Simulation summary

We ran PET-OMAD-S (machine-learned potential) on Cd₂AuAg (Fm3̄m) and found that its unit cell volume (Z = 4) is 290.3 Å³.